First-principles data

When Hf5TaNbC3 [P3m1] is calculated with PBEsol+DMFT, the max. long-lived d moment (PM state) is 0.172 μ_B, the largest equal-time local magnetic moment of any d shell is 1.778 μ_B and the quasiparticle mass enhancement is 1.035.

When W<sub>3</sub>CsBr<sub>3</sub>Cl<sub>4</sub> [P-31c, no. 163] is calculated with r²SCAN+U+rVV10, the energy above hull (E<sub>hull</sub>) is 239 meV per atom and the mass per unit volume is 5.51 g/cc.

When Ta<sub>3</sub>Ca<sub>2</sub>Na<sub>2</sub>O<sub>10</sub> [I4/mmm, no. 139] is calculated with r2SCAN, the shear modulus is 58.4 GPa, the Young modulus is 153 GPa, the Poisson's ratio σ is 0.31, the mass per unit volume is 6.21 g/cc and the incompressibility K is 129 GPa.

When CoCu<sub>2</sub>Ac<sub>3</sub>O<sub>9</sub> [P-3m1, no. 164] is calculated with r²SCAN+U, the nearest-neighbour Co–O distance is 1.93 Å, the nearest-neighbour Cu–O distance is 1.96 Å and the nearest-neighbour Ac–O distance is 2.77 Å.

When Pd<sub>2</sub>SrGe [P6<sub>3</sub>/mmc, no. 194] is calculated with r2SCAN, the mean atoms-in-molecules (AIM) basin volume for Sr is 20.0 Å3, the mean atoms-in-molecules (AIM) basin volume for Pd is 22.8 Å3 and the mean atoms-in-molecules (AIM) basin volume for Ge is 21.6 Å3.

We ran PBE0 on the Hf<sub>Y</sub>–F<sub>O</sub> complex in cubic yttrium oxide and found that its E<sub>b</sub> for F<sub>O</sub><sup>•</sup> + Hf<sub>Y</sub><sup>•</sup> -> (F<sub>O</sub>-Hf<sub>Y</sub>)<sup>••</sup> (> 0 is attractive) is -0.42 eV, its E<sub>b</sub> for F<sub>O</sub>′ + Hf<sub>Y</sub><sup>•</sup> -> (F<sub>O</sub>-Hf<sub>Y</sub>)<sup>×</sup> (> 0 is attractive) is 0.44 eV, its E<sub>b</sub> for F<sub>O</sub>′ + Hf<sub>Y</sub><sup>×</sup> -> (F<sub>O</sub>-Hf<sub>Y</sub>)′ (> 0 is attractive) is 0.22 eV and its E<sub>b</sub> for F<sub>O</sub>′ + Hf<sub>Y</sub>′ -> (F<sub>O</sub>-Hf<sub>Y</sub>)′′ (> 0 is attractive) is 0.15 eV.

When carbon diselenide [Cmce, no. 64] (at 0.5 GPa) is calculated with r²SCAN+D3(BJ), the theoretical bandgap is 1.98 eV.

When PuBe<sub>2</sub>RbCl<sub>8</sub> [R-3, no. 148] is calculated with r²SCAN+U, the heat of formation is -2.00 eV/atom.

We ran r²SCAN+U on NpCoCa<sub>2</sub>O<sub>6</sub> [P2<sub>1</sub>/c, no. 14] and found that its nearest-neighbour Np–O distance is 2.06 Å, its nearest-neighbour Co–O distance is 2.09 Å and its nearest-neighbour Ca–O distance is 2.34 Å.

When ordered Sn<sub>0.25</sub>Si<sub>0.75</sub> [P-3m1, no. 164] is calculated with r2SCAN, the lowest zone-center optical phonon frequency (negative if imaginary) is 51.14 cm⁻¹, the isotropic average of the lattice thermal conductivity tensor at 300 K is 54.12 W/(m·K), the phonon thermal conductivity perpendicular to the c-axis at 300 K is 62.85 W/(m·K), the c-axis component of the lattice thermal conductivity tensor at 300 K is 36.68 W/(m·K) and the orientation-averaged phonon thermal conductivity at 300 K for isotopically pure material is 61.76 W/(m·K).

We ran r²SCAN+rVV10 with HSE06 band edges on orthorhombic BaZnF<sub>4</sub>(010) covered by orthorhombic SiSe<sub>2</sub>(110) and found that its valence band offset E<sub>v</sub>(film) − E<sub>v</sub>(substrate) is 2.73 eV and its conduction band offset E<sub>c</sub>(film) − E<sub>c</sub>(substrate) is -1.78 eV.

We ran r2SCAN on Ho3Ga5O12 [Ia-3d] and found that its first moment of the normalized holmium partial phonon density of states is 135 cm⁻¹, its first moment of the normalized gallium partial phonon density of states is 251 cm⁻¹ and its first moment of the normalized oxygen partial phonon density of states is 464 cm⁻¹.

When NpKRb<sub>2</sub>F<sub>6</sub> [P2<sub>1</sub>/c, no. 14] is calculated with r2SCAN, the theoretical E<sub>g</sub>^dir is 1.21 eV and the theoretical band gap with SOC is 0.88 eV.

When Ga<sub>4</sub>InCuSe<sub>8</sub> [P-42m, no. 111] is calculated with r²SCAN+SOC, the valence-band spin-splitting energy is 0.00 meV, the energy separation of the spin-split conduction bands is 0.00 meV and the SOC-induced spin-splitting parameter α (conduction band) is 0.09 eV Å.

We ran HSE06 on InUCl4 [C2/c] and found that its theoretical bandgap is 2.82 eV.

When Ir<sub>2</sub>B<sub>3</sub> [P6<sub>3</sub>/mmc, no. 194] is calculated with SCAN, the average volume per atom is 10.0 Å3/atom.

When V on Li's site in Li2O [Fm-3m] is calculated with r²SCAN with HSE06 band edges, the (4+/3+) transition level below the conduction band is 6.57 eV, the (3+/2+) triple donor level above the valence band is 1.15 eV, the (3+/2+) triple donor level below the conduction band is 5.51 eV, the (2+/+) double donor level above the valence band is 3.56 eV and the (2+/+) double donor level below the conduction band is 3.09 eV.

When TaVAsP [Imm2] is calculated with LDA, the average volume per atom is 14.7 Å3/atom.

We ran r2SCAN on Ru<sub>3</sub>Mo<sub>2</sub>W<sub>3</sub> [Pm, no. 6] (at 10 GPa) and found that its first-shell W bond distance (max.) is 3.385 Å and its volumetric strain is -3.082 %.

We ran r²SCAN+U+rVV10 and HSE06 on rhombohedral CrCl3 [R-3] and found that its strongest IR peak position is 316 cm⁻¹, its intensity of the strongest IR band is 541 km/mol, its total intensity of the IR-active modes is 662 km/mol and its ω<sub>LO</sub>,max is 394 cm⁻¹.

When Ta8V [I4/mmm] is calculated with r2SCAN, the electronic density of states near the Fermi level (within about 0.4 eV) is 1.388 states/eV per atom.

When Co<sub>2</sub>CaSi<sub>3</sub> [Cmcm, no. 63] is calculated with r2SCAN, the bulk modulus is 144 GPa.

We ran HSE06+SOC on Ga<sub>3</sub>AsTeSe<sub>2</sub> [Cm, no. 8] and found that its undoped thermopower S at 600 K with relaxation time inversely proportional to the DOS is -714 μV/K and its undoped thermopower S at 900 K with relaxation time inversely proportional to the DOS is -480 μV/K.

When Sn<sub>3</sub>PdRh<sub>2</sub>La<sub>3</sub> [P-62m, no. 189] is calculated with r2SCAN, the average interband contribution to Im(ε) in the 800–2500 nm range is 21.

We ran HSE06 on glycine silver nitrate [P2<sub>1</sub>/c, no. 14] and found that its theoretical E<sub>g</sub>^dir is 4.52 eV and its theoretical band gap with SOC is 4.11 eV.

When the (111) surface of Sr4PtBO3N [P4/nmm] is calculated with LDA, the E<sub>vac</sub> − E<sub>F</sub> is 2.41 eV.

We ran r2SCAN on HgCu<sub>2</sub>Tl<sub>3</sub>F<sub>9</sub> [P-3m1, no. 164] and found that its N(E<sub>F</sub>) including spin-orbit coupling is 0.14 per eV per atom.

When a ζ-Fe2N-type W<sub>2</sub>C(101)/hexagonal YSF(0001) junction is calculated with r²SCAN+rVV10, the shortest interfacial contact distance is 2.02 Å and the interface dipole is -0.33 eV.

When IrSnSrO<sub>6</sub> [P-31c, no. 163] (at 300 K) is calculated with r2SCAN, the a-axis lattice thermal conductivity is 6.5 W/(m·K), the b-axis lattice thermal conductivity is 6.5 W/(m·K) and the κ<sub>ph</sub> ∥ c is 3.4 W/(m·K).

When Sn<sub>3</sub>WP<sub>6</sub>O<sub>24</sub> [R3, no. 146] is calculated with r2SCAN, the principal component of the electric field gradient at the tungsten site is -1.96 ×10²¹ V/m² and the electric field gradient asymmetry η at the tungsten nucleus is 0.00.

When ordered MnGaAl<sub>0.25</sub>In<sub>0.75</sub> [Imm2, no. 44] is calculated with PBEsol (remark: not the ground state), the net spin moment is 0.51 μ_B/atom.

When AlB2-type calcium disilicide [P6/mmm, no. 191] (at 5 GPa) is calculated with LDA, the lowest zone-center optical phonon frequency (negative if imaginary) is -42.69 cm⁻¹.